First-principles data

Q: What does r2SCAN+rVV10 with HSE06 band edges give for a tetragonal copper zinc germanium sulfide (001)/ferroelectric orthorhombic hafnium oxide (100) junction?
A: The VBO (film relative to the substrate) is 3.51 eV and the CBO (film relative to the substrate) is -0.874 eV.

Task: estimate the r2SCAN+rVV10 with HSE06 band edges result for a hexagonal aluminum nitride (11$\bar{2}$0)/cubic aluminum phosphide (110) junction.
Answer: VBO (film relative to the substrate) -1.73 eV and CBO (film relative to the substrate) 1.65 eV

Q: What does r2SCAN+rVV10 with HSE06 band edges give for a rhombohedral Ba$_{2}$PCl(0001)/hexagonal BaAgSb(11$\bar{2}$0) junction, lattice match 2?
A: The VBO (film relative to the substrate) is -1.32 eV and the CBO (film relative to the substrate) is 0.139 eV.

Task: estimate the r2SCAN+rVV10 with HSE06 band edges result for a half-Heusler ZrCoBi(110)/B1 magnesium oxide (100) junction.
Answer: VBO (film relative to the substrate) 3.56 eV and CBO (film relative to the substrate) -1.84 eV

Q: What does r2SCAN+rVV10 with HSE06 band edges give for a rhombohedral Bi$_{2}$Te$_{2}$S(0001)/hexagonal molybdenum diselenide (0001) junction?
A: The VBO (film relative to the substrate) is -0.0655 eV and the CBO (film relative to the substrate) is -1.23 eV.

Q: What does r2SCAN+rVV10 with HSE06 band edges give for a rhombohedral alumina(0001)/trigonal hafnium disulfide (0001) junction?
A: The VBO (film relative to the substrate) is -0.64 eV and the CBO (film relative to the substrate) is 5.71 eV.

Task: estimate the r2SCAN+rVV10 with HSE06 band edges result for a tetragonal Zr$_{3}$GeO$_{8}$(001)/cubic carbon(100) junction.
Answer: VBO (film relative to the substrate) -2.88 eV and CBO (film relative to the substrate) -2.47 eV

Q: What does r2SCAN+rVV10 with HSE06 band edges give for a rhombohedral zirconium dichloride (0001)/tetragonal Sm$_{2}$O$_{2}$Te(101) junction (remark: 4f levels left out)?
A: The VBO (film relative to the substrate) is -0.76 eV and the CBO (film relative to the substrate) is -1.41 eV.

Q: What does r2SCAN+rVV10 with HSE06 band edges give for an orthorhombic gadolinium scandate (001)/cubic cadmium telluride (110) junction (remark: 4f levels left out)?
A: The VBO (film relative to the substrate) is -1.85 eV and the CBO (film relative to the substrate) is 3.14 eV.

Task: estimate the r2SCAN+rVV10 with HSE06 band edges result for a cubic iridium triphosphide (100)/cubic copper niobium selenide (100) junction.
Answer: VBO (film relative to the substrate) 1.23 eV and CBO (film relative to the substrate) -0.228 eV

Task: estimate the r2SCAN+rVV10 with HSE06 band edges result for Fm-3m Li2Te(111) on Imm2 SrSi6N8(010).
Answer: VBO (film relative to the substrate) -0.694 eV and CBO (film relative to the substrate) -2.22 eV

Q: What does r2SCAN+rVV10 with HSE06 band edges give for P-3m1 Ba5Ta4O15(0001) on Fd-3m MgRh2O4(111)?
A: The VBO (film relative to the substrate) is -2.16 eV and the CBO (film relative to the substrate) is -0.925 eV.